Calculated properties

1. Mg4V2O9 [P-3c1, No. 165]: Meep, on r²SCAN+U with the gap of HSE06 wire grid's extinction ratio at 365 nm 0.6 dB, wire grid's transmittance at 365 nm 96 %